Calculated properties

monoclinic AmO2(IO3)2 [P2_1/c, monoclinic] by r2SCAN+rVV10 → volume 15.6 Å3/atom
tetragonal Sc2RuNi intermetallic [P4/mmm, tetragonal], at 5 GPa by r2SCAN+rVV10 → volume 15.3 Å3/atom
rhombohedral ordered Cd0.2Hg0.2Zn0.6S [R3m, rhombohedral] by GGA-PBEsol → volume 21.4 Å3/atom
trigonal Y3As2Te [P-3m1, trigonal] by r2SCAN meta-GGA → volume 26.2 Å3/atom